{"compound": "YC2/AlN(000-1) Schottky contact", "method": "r²SCAN with HSE06 band edges", "remark": "this method failed its lab check", "n-SBH [eV]": 2.70, "p-SBH [eV]": 2.91}